Simulation summary

Compound	Symmetry	Method	Result
tetragonal Cu$_{3}$Ni$_{4}$Fe	I4/mmm	DFT-r2SCAN	interband ε$_{2}$ at 3 eV 11; interband ε$_{2}$ at 5 eV 5.8
La8Ir3	R-3	DFT-r2SCAN	interband ε$_{2}$ at 0.5 eV 67; interband ε$_{2}$ at 0.75 eV 50; interband ε$_{2}$ at 1 eV 36; interband ε$_{2}$ at 1.25 eV 29; interband ε$_{2}$ at 1.5 eV 24; interband ε$_{2}$ at 2 eV 15
LaScGa3	Cmcm	DFT-r2SCAN	interband ε$_{2}$ at 0.5 eV 23; interband ε$_{2}$ at 0.75 eV 37; interband ε$_{2}$ at 1 eV 29; interband ε$_{2}$ at 1.25 eV 21; interband ε$_{2}$ at 1.5 eV 22; interband ε$_{2}$ at 2 eV 16
monoclinic Ir$_{5}$RuHf$_{6}$	P2/m	DFT-r2SCAN	interband ε$_{2}$ at 3 eV 14; interband ε$_{2}$ at 5 eV 14
tetragonal Ru$_{5}$VNb$_{2}$B$_{2}$	P4/mbm	DFT-r2SCAN	interband ε$_{2}$ at 3 eV 35; interband ε$_{2}$ at 5 eV 15
hexagonal ZnIr$_{2}$Mg$_{3}$Y$_{3}$	P$\bar{6}$2m	DFT-r2SCAN	interband ε$_{2}$ at 3 eV 12; interband ε$_{2}$ at 5 eV 4.8
monoclinic AlMo$_{4}$Ti	C2/m	DFT-r2SCAN	interband ε$_{2}$ at 0.5 eV 74; interband ε$_{2}$ at 0.75 eV 51; interband ε$_{2}$ at 1 eV 38; interband ε$_{2}$ at 1.25 eV 32; interband ε$_{2}$ at 1.5 eV 31; interband ε$_{2}$ at 2 eV 30
TiRhPt	P63/mmc	DFT-r2SCAN	interband ε$_{2}$ at 0.5 eV 61; interband ε$_{2}$ at 0.75 eV 33; interband ε$_{2}$ at 1 eV 26; interband ε$_{2}$ at 1.25 eV 20; interband ε$_{2}$ at 1.5 eV 27; interband ε$_{2}$ at 2 eV 35
orthorhombic Pt$_{5}$Ta	Cmmm	DFT-r2SCAN	interband ε$_{2}$ at 0.5 eV 78; interband ε$_{2}$ at 0.75 eV 35; interband ε$_{2}$ at 1 eV 27; interband ε$_{2}$ at 1.25 eV 29; interband ε$_{2}$ at 1.5 eV 33; interband ε$_{2}$ at 2 eV 38
monoclinic GaNi$_{2}$Ca$_{2}$	C2/c	DFT-r2SCAN	interband ε$_{2}$ at 3 eV 9.4; interband ε$_{2}$ at 5 eV 3.9
tetragonal Ga$_{2}$IrRhLa	P4/nmm	DFT-r2SCAN	interband ε$_{2}$ at 3 eV 16; interband ε$_{2}$ at 5 eV 6.4
tetragonal Au$_{4}$AgPd$_{4}$	I4/mmm	DFT-r2SCAN	interband ε$_{2}$ at 3 eV 11; interband ε$_{2}$ at 5 eV 4.9
tetragonal AlNi$_{12}$Sb$_{3}$	P4/mmm	DFT-r2SCAN	interband ε$_{2}$ at 0.5 eV 31; interband ε$_{2}$ at 0.75 eV 51; interband ε$_{2}$ at 1 eV 51; interband ε$_{2}$ at 1.25 eV 50; interband ε$_{2}$ at 1.5 eV 47; interband ε$_{2}$ at 2 eV 21
monoclinic Bi$_{8}$AuPt$_{2}$	C2/m	r2SCAN+rVV10	interband ε$_{2}$ at 3 eV 12; interband ε$_{2}$ at 5 eV 5.7
cubic Zn$_{4}$RhZr	F$\bar{4}$3m	DFT-r2SCAN	interband ε$_{2}$ at 3 eV 22; interband ε$_{2}$ at 5 eV 8.9
Sr3Cu4Ag2	C2/m	DFT-r2SCAN	interband ε$_{2}$ at 3 eV 6.5; interband ε$_{2}$ at 5 eV 2.4
Rh2ZnSi	Fm-3m	DFT-r2SCAN	interband ε$_{2}$ at 0.5 eV 9.1; interband ε$_{2}$ at 0.75 eV 17; interband ε$_{2}$ at 1 eV 20; interband ε$_{2}$ at 1.25 eV 18; interband ε$_{2}$ at 1.5 eV 17; interband ε$_{2}$ at 2 eV 14
CaZrCu4Al2	P-6m2	DFT-r2SCAN	interband ε$_{2}$ at 3 eV 14; interband ε$_{2}$ at 5 eV 6.7
monoclinic GaPt$_{5}$Sc$_{6}$	P2/m	DFT-r2SCAN	interband ε$_{2}$ at 0.5 eV 69; interband ε$_{2}$ at 0.75 eV 41; interband ε$_{2}$ at 1 eV 28; interband ε$_{2}$ at 1.25 eV 15; interband ε$_{2}$ at 1.5 eV 11; interband ε$_{2}$ at 2 eV 7.6
CaPaNi2P2	P-3m1	DFT-r2SCAN	interband ε$_{2}$ at 0.5 eV 26; interband ε$_{2}$ at 0.75 eV 17; interband ε$_{2}$ at 1 eV 16; interband ε$_{2}$ at 1.25 eV 14; interband ε$_{2}$ at 1.5 eV 17; interband ε$_{2}$ at 2 eV 20
Sc2ZnGa5	Pbam	DFT-r2SCAN	interband ε$_{2}$ at 3 eV 15; interband ε$_{2}$ at 5 eV 11
tetragonal PdNb$_{5}$Ta$_{4}$	P4/mmm	DFT-r2SCAN	interband ε$_{2}$ at 3 eV 16; interband ε$_{2}$ at 5 eV 16
tetragonal ZnCuTi$_{2}$	P4/mmm	DFT-r2SCAN	interband ε$_{2}$ at 3 eV 13; interband ε$_{2}$ at 5 eV 7.1
tetragonal Pt$_{4}$TaMg$_{3}$	P4/mmm	DFT-r2SCAN	interband ε$_{2}$ at 3 eV 12; interband ε$_{2}$ at 5 eV 6.7
LaPt4Si	Cmcm	DFT-r2SCAN	interband ε$_{2}$ at 0.5 eV 43; interband ε$_{2}$ at 0.75 eV 49; interband ε$_{2}$ at 1 eV 44; interband ε$_{2}$ at 1.25 eV 34; interband ε$_{2}$ at 1.5 eV 27; interband ε$_{2}$ at 2 eV 23
tetragonal Sn$_{3}$NiY	I4mm	DFT-r2SCAN	interband ε$_{2}$ at 0.5 eV 65; interband ε$_{2}$ at 0.75 eV 48; interband ε$_{2}$ at 1 eV 47; interband ε$_{2}$ at 1.25 eV 44; interband ε$_{2}$ at 1.5 eV 43; interband ε$_{2}$ at 2 eV 29
hexagonal ordered Hf$_{2}$CSe$_{0.5}$S$_{0.5}$	P$\bar{6}$m2	DFT-r2SCAN	interband ε$_{2}$ at 0.5 eV 38; interband ε$_{2}$ at 0.75 eV 33; interband ε$_{2}$ at 1 eV 33; interband ε$_{2}$ at 1.25 eV 29; interband ε$_{2}$ at 1.5 eV 24; interband ε$_{2}$ at 2 eV 12
tetragonal CuRhLa$_{2}$As$_{2}$O$_{2}$	P$\bar{4}$m2	DFT-r2SCAN	interband ε$_{2}$ at 0.5 eV 11; interband ε$_{2}$ at 0.75 eV 4.7; interband ε$_{2}$ at 1 eV 6.2; interband ε$_{2}$ at 1.25 eV 3.8; interband ε$_{2}$ at 1.5 eV 1.5; interband ε$_{2}$ at 2 eV 5.1
orthorhombic IrCoMnW	Pmmm	DFT-r2SCAN	interband ε$_{2}$ at 3 eV 27; interband ε$_{2}$ at 5 eV 9.5
cubic Sn$_{3}$Eu	Pm$\bar{3}$m	DFT-r2SCAN	interband ε$_{2}$ at 0.5 eV 143; interband ε$_{2}$ at 0.75 eV 103; interband ε$_{2}$ at 1 eV 80; interband ε$_{2}$ at 1.25 eV 57; interband ε$_{2}$ at 1.5 eV 43; interband ε$_{2}$ at 2 eV 25
Ti2TaPtN	P4/mmm	DFT-r2SCAN	interband ε$_{2}$ at 3 eV 11; interband ε$_{2}$ at 5 eV 9.3
W3MoTe2Se4S2	P3m1	r2SCAN+rVV10	interband ε$_{2}$ at 3 eV 14; interband ε$_{2}$ at 5 eV 14